GeSiS3 (#14), S on the Si site; HSE06 (remark: further charges may be stable); transition level above valence band (+2/0) 0.56 eV; transition level below conduction band (+2/0) 2.34 eV; transition level above valence band (0/-1) 1.14 eV; transition level below conduction band (0/-1) 1.76 eV; transition level above valence band (-1/-2) 1.45 eV; transition level below conduction band (-1/-2) 1.45 eV
V6Si2O13 (#2), temperature: 300; r2SCAN+U; share of the heat-carrying phonons' scattering that is by four-phonon collisions at 300 K by the Boltzmann equation in r2SCAN+U 4.5 %; free path beyond which half of the heat is carried at 300 K by the Boltzmann equation in r2SCAN+U 87.4 nm
a-Te0.5Se0.27Ge0.12Sb0.11; r2SCAN with HSE06's shift (remark: a learned potential made the glass; this method failed a lab check: Tauc gap, between like materials); calculated Tauc gap 0.834 eV
Sc2Ni2Ga3 (C2/m); r2SCAN; resistivity times mean free path along worst axis 25.7 ×10⁻¹⁶ Ω m²
K2MnP2O7 (P21/c); r2SCAN+U; shear modulus 32.1 GPa; Young's modulus 82.0 GPa; Poisson ratio 0.28; density 3.14 g/cm³; hydrostatic bulk modulus 60.1 GPa; universal anisotropy index 0.40
EuY3S6 (#11); r2SCAN; mean Bader basin volume (Eu) 18.3 Å³; mean Bader basin volume (Y) 14.5 Å³; mean Bader basin volume (S) 29.3 Å³
amorphous silicon-carbon-nitrogen-hydrogen (24 at.% Si, 31 at.% C, 28 at.% N and 17 at.% H, density 2.571 g/cm³); r2SCAN+rVV10 (remark: a learned potential made the glass); Cahill-Pohl minimum thermal conductivity at 300 K 1.7 W/(m K); Cahill-Pohl minimum thermal conductivity at high temperature 2.6 W/(m K); longitudinal speed of sound 9.79 km/s; transverse speed of sound 5.63 km/s
HgCd3Te4 (Pmm2); optB88-vdW; calculated band gap 0.19 eV [measured: Cd0.75Hg0.25Te (alloy, F-43m): optical gap 1.03 eV (film, electrodeposited, annealed at 300 C, optical absorption)]
Cu2BeSnS4 (#121); HSE06; electronic permittivity 6.82; refractive index 2.61; birefringence 0.027; reflectance below the gap 0.199; electronic polarisability 23.1 Å³ per formula unit
wurtz-stannite Cu2ZnSiS4, holes; HSE06+SOC; Seebeck coefficient at 600 K (doping 1e+18 per cm³) 625 μV/K; Seebeck coefficient at 600 K (doping 1e+19 per cm³) 428 μV/K; Seebeck coefficient at 600 K (doping 1e+20 per cm³) 242 μV/K; Seebeck coefficient at 600 K (doping 1e+21 per cm³) 114 μV/K
SrMg4O5 (C2/m); MACE-MPA-0 (machine-learned potential); shear modulus (Hill average) 66.83 GPa; Young's modulus (Hill average) 159.7 GPa; Poisson's ratio (Hill average) 0.195; longitudinal speed of sound in a polycrystal 6.812 km/s; transverse speed of sound in a polycrystal 4.196 km/s; elastic Debye temperature 609.1 K
CuCrO2 (#12), neutral Cu on the Cr site, 32-atom supercell; r2SCAN; calculated widest gap near the Fermi level 1.562 eV; calculated gap between filled and empty levels 0.085 eV [measured: undoped CuCrO2 (R-3m): band gap 3.2 eV]
zircon-type HfSiO4, Al–Y complex (Al_Si–Y_Hf); r2SCAN; binding energy (positive if they attract) (Al_Si(0) + Y_Hf(-1) → Al_Si–Y_Hf(-1)) -0.08 eV; binding energy (positive if they attract) (Al_Si(-1) + Y_Hf(-1) → Al_Si–Y_Hf(-2)) -0.46 eV
Ca3V2O3S4 (#173), at T = 300 K; r2SCAN; lattice thermal conductivity 1.5 W/(m K); isotopically pure lattice thermal conductivity 1.5 W/(m K); lattice thermal conductivity in 100 nm grains 1.3 W/(m K); lattice thermal diffusivity 0.76 mm²/s; isochoric heat capacity 1.97 MJ/(m³ K); heat capacity weighted anharmonic linewidth percent of frequency 3.1
bcc Mo, ε_[001] = -1.5%, uniaxial; PBEsol; resistivity times mean free path, ρλ (in the basal plane) 5.872 10⁻¹⁶ Ω m²; resistivity times mean free path, ρλ (along c) 5.709 10⁻¹⁶ Ω m²; energy relative to the unstrained cell 4.950 meV/atom; uniaxial stress, positive in tension -6.670 GPa
Ca2Sn3O8 (#12), electrons; r2SCAN+SOC; highest power factor over relaxation time (300 K) 2.6 ×10¹⁰ W/(m K² s); highest power factor over relaxation time (600 K) 7.1 ×10¹⁰ W/(m K² s); highest power factor over relaxation time (900 K) 13 ×10¹⁰ W/(m K² s)
Ba4Sn3O10 (#139); r2SCAN; mean linear thermal expansion (100 K) 5.3 ppm/K; mean linear thermal expansion (200 K) 8.1 ppm/K; mean linear thermal expansion (300 K) 9.4 ppm/K; mean linear thermal expansion (400 K) 10.1 ppm/K; mean linear thermal expansion (500 K) 10.4 ppm/K; mean linear thermal expansion (700 K) 10.8 ppm/K
La2Cu5Au5 (#47); r2SCAN; formation energy -0.40 eV per atom
cubic Sc3In, (111) surface plane, outermost layer Sc3In, subsurface Sc3In; r2SCAN; surface energy 1.18 J/m²
BI3 (#176); rVV10; lowest optical phonon at the zone centre (negative if imaginary) 29.79 cm⁻¹
Sb2SeTe2 (#2), sheet, 1 ML; HISS+SOC; surface ionization energy 5.47 eV
TaGe2 (#129); r2SCAN; wavelength (dip in reflectance) 690 nm; reflectance (dip in reflectance) 39 %
β-NaFeO2-type ZnGeN2, ε_[100] = +0.75%, uniaxial; r2SCAN; mean electron effective mass 0.19 electron masses
InAlF6 (R-3), at 300 K; r2SCAN; lattice thermal conductivity (a) 5.4 W/(m K); lattice thermal conductivity (b) 5.4 W/(m K); lattice thermal conductivity (c) 7.8 W/(m K)
R-3c AlF3(01-12) on Fm-3m TiC(100); r2SCAN+rVV10 (remark: an idealized interface; this method failed its lab check); inverse interface capacitance with relaxed ions 3.2 m²/F; added equivalent oxide thickness with relaxed ions 1.1 Å
stibnite-type BiSbSe3; r2SCAN+rVV10 and r2SCAN; electron Frohlich coupling 0.902; electron polaron binding 16 meV; electron polaron mass 0.47 m_e; hole Frohlich coupling 1.71; hole polaron binding 31 meV; hole polaron mass 1.8 m_e
MgPdPtZn (#119); r2SCAN; formation energy -0.73 eV per atom
La6MgRu2 (#12); r2SCAN; elastic constant (C11) 53.0 GPa; elastic constant (C12) 42.6 GPa; elastic constant (C13) 13.0 GPa; elastic constant (C22) 61.2 GPa; elastic constant (C23) 15.0 GPa; elastic constant (C33) 67.0 GPa
antifluorite K2PdCl6; r2SCAN; formation energy -1.40 eV per atom [measured: formation enthalpy -1187 kJ/mol (single crystal, 298 K)]
TiCu6GeSe8 (I-4m2); PBEsol; density of states within about 0.4 eV of the Fermi level 0.528 states/eV per atom
LiCuCl4 (#14); derived from AMSET without the carriers' screening of phonons (r2SCAN's bands fitted to HSE06's, with spin-orbit coupling), and from the phonons' Boltzmann equation (r2SCAN+U+rVV10); peak figure of merit with electrons at 300 K for the calculated lattice 0.05
AgPdIO6 (#163); r2SCAN; volume 13.0 Å³ per atom